| crystal | space group | method | result |
|---|---|---|---|
| HfP2O7 | P2_1/c | DFT (r2SCAN) | ΔEf -2.89 eV per atom |
| Ga4CuRhSc2 | Amm2 | DFT (r2SCAN) | plasma frequency ωp 3.88 eV; square root of the mean-square Fermi velocity 4.98 ×10⁵ m/s; λ × ρ0 17.1 ×10⁻¹⁶ Ω m²; smallest intraband plasma frequency 3.14 eV; maximum plasma frequency 4.79 eV; electrical resistivity times electron mean free path (ρ·λ) for transport along the best axis 11.8 ×10⁻¹⁶ Ω m² |